Calculated properties

r2SCAN run on RuIn3 (space group P42/mnm, No. 136) finished: formation energy = -0.24 eV/atom
r2SCAN run on K3SrNp2O9 (space group P-3m1) finished: formation energy = -2.72 eV/atom
r2SCAN run on Y3Si2 (space group Immm, No. 71) finished: formation energy = -0.70 eV/atom
r2SCAN run on InGa3Sb4 (space group P3m1, No. 156) finished: formation energy = -0.20 eV/atom
HSE06 run on CaMgGa2Al (space group I-4m2, No. 119) (remark: doubtful: it includes the strain energy of another functional's geometry) finished: formation energy = -0.38 eV/atom
r2SCAN run on La4PdGa3 (space group Pmm2, No. 25) finished: formation energy = -0.69 eV/atom
PET-MAD-S 1.6 (machine-learned potential) run on Mg2ZnHg4Te7 (space group R3m, No. 160) finished: formation energy = -0.50 eV/atom
PBEsol run on CdZn3Se3Te (space group P3m1, No. 156) finished: formation energy = -0.55 eV/atom
r2SCAN run on Ta4Mo3Fe (space group Pmmm, No. 47) finished: formation energy = -0.14 eV/atom
r2SCAN run on Mg5Rh6P (space group Immm, No. 71) finished: formation energy = -0.61 eV/atom
r²SCAN+SOC run on W2TiC3 (space group Cm, No. 8) finished: formation energy = -0.20 eV/atom
r2SCAN run on Rb4MgW2O6F6 (space group R-3m, No. 166) finished: formation energy = -2.85 eV/atom